trigonal Hf₃Zr₃MnInBi (P3, No. 143) ((2,2) superlattice) was studied in LDA, where its DOS near E_F (about ±0.4 eV) equals 1.027 states/eV per atom.

orthorhombic YRu₂Si₂ (Fmmm, No. 69) was studied in vdW-DF-cx, where its DOS near E_F (about ±0.4 eV) equals 0.488 states/eV per atom.

Within GAM, a neutral Ta vacancy in Ta2PdC (R-3m) (28-atom cell) is found to have a DOS near E_F (about ±0.4 eV) of 0.520 states/eV per atom.

Within LDA, Hf substituting for V (site 2 of 4) in ZrNb3V8 (P3m1) (1 in 24) is found to have a DOS near E_F (about ±0.4 eV) of 1.177 states/eV per atom.

Neutral antisite titanium on the aluminum sublattice (site 1 of 3) in orthorhombic Ti₂Cu₃Al₃ (Pmmm, No. 47) (supercell of 32 atoms) was studied in PBEsol (remark: doubtful: the average over energy may be far from the value at the Fermi level itself, and can even change the other way), where its DOS near E_F (about ±0.4 eV) equals 0.766 states/eV per atom.

tetragonal MgLaYAl (P4₂/mmc, No. 131) was studied in revTPSS, where its DOS near E_F (about ±0.4 eV) equals 0.792 states/eV per atom.

Within SOGGA, a phosphorus-on-arsenic substitution in tetragonal YPdAs (P4/nmm, No. 129) (sublattice concentration 1/8) is found to have a DOS near E_F (about ±0.4 eV) of 0.187 states/eV per atom.

A cobalt-on-tantalum substitution in tetragonal TaMoN (P4/nmm, No. 129) (sublattice concentration 1/8) was studied in r2SCAN, where its DOS near E_F (about ±0.4 eV) equals 0.320 states/eV per atom, its spin polarisation near the Fermi level equals -7.36 %, its net magnetic moment of the simulation cell (spin only) equals 3.106 μB and its highest spin moment of any atom equals 2.237 μB.

Within HSE06, a neutral Bi-on-As antisite in Pd5BiAs (P4/mmm) (28-atom cell) is found to have a DOS near E_F (about ±0.4 eV) of 0.418 states/eV per atom.

Ru4Rh2NiAl7 (C2/m) (at 12 GPa) was studied in HSE06, where its DOS near E_F (about ±0.4 eV) equals 0.188 states/eV per atom.

Substitutional magnesium (12-fold site) in cubic Cr (Pm-3n, No. 223) (doped with 6.25% magnesium) was studied in r2SCAN, where its DOS near E_F (about ±0.4 eV) equals 0.860 states/eV per atom.

Hf4Cr2ZnCd (Pmmm) (1 + 1 superlattice) was studied in r2SCAN+rVV10, where its DOS near E_F (about ±0.4 eV) equals 0.936 states/eV per atom.